formula; space group; functional; result
Mn3S4; P-1; r2SCAN; "Mn 3d projected DOS at the Fermi level (states/eV per Mn atom) 0.10; S 3p projected DOS at the Fermi level (states/eV per S atom) 0.093"
TiNbVIr; F-43m; r2SCAN; "Ti 3d projected DOS at the Fermi level (states/eV per Ti atom) 0.40; Nb 4d projected DOS at the Fermi level (states/eV per Nb atom) 0.79; V 3d projected DOS at the Fermi level (states/eV per V atom) 0.53; Ir 5d projected DOS at the Fermi level (states/eV per Ir atom) 0.36"
Ti6ZnSb2; P-62m; r2SCAN; "Ti 3d projected DOS at the Fermi level (states/eV per Ti atom) 0.93; Zn 3d projected DOS at the Fermi level (states/eV per Zn atom) 0.046; Sb 5s projected DOS at the Fermi level (states/eV per Sb atom) 0.004; Sb 5p projected DOS at the Fermi level (states/eV per Sb atom) 0.045"
Sc4Nb2Si3C3; C2/c; r2SCAN; "Sc 3d projected DOS at the Fermi level (states/eV per Sc atom) 0.49; Nb 4d projected DOS at the Fermi level (states/eV per Nb atom) 0.81; Si 3p projected DOS at the Fermi level (states/eV per Si atom) 0.18; C 2p projected DOS at the Fermi level (states/eV per C atom) 0.11"
RaHfAs2; R-3m; r2SCAN+rVV10; "Ra 6d projected DOS at the Fermi level (states/eV per Ra atom) 0.13; Hf 5d projected DOS at the Fermi level (states/eV per Hf atom) 0.13; As 4s projected DOS at the Fermi level (states/eV per As atom) 0.001; As 4p projected DOS at the Fermi level (states/eV per As atom) 0.13"
YPd5Ga2; Immm; r2SCAN; "Y 4d projected DOS at the Fermi level (states/eV per Y atom) 0.77; Pd 4d projected DOS at the Fermi level (states/eV per Pd atom) 0.22; Ga 4s projected DOS at the Fermi level (states/eV per Ga atom) 0.075; Ga 4p projected DOS at the Fermi level (states/eV per Ga atom) 0.46"
Yb2Au3Sn2; R-3m; r2SCAN; "Yb 5d projected DOS at the Fermi level (states/eV per Yb atom) 0.28; Yb 4f projected DOS at the Fermi level (states/eV per Yb atom) 1.31; Au 5d projected DOS at the Fermi level (states/eV per Au atom) 0.068; Sn 5s projected DOS at the Fermi level (states/eV per Sn atom) 0.024; Sn 5p projected DOS at the Fermi level (states/eV per Sn atom) 0.30"
beta′-AgCd; -; r2SCAN; "Ag 4d projected DOS at the Fermi level (states/eV per Ag atom) 0.028; Cd 4d projected DOS at the Fermi level (states/eV per Cd atom) 0.005"